We ran BEEF-vdW on CuAgSn in P4/nmm (on the lattice of CuInSn) and found that its DOS within ~0.2 eV of EF is 0.450 states/eV per atom.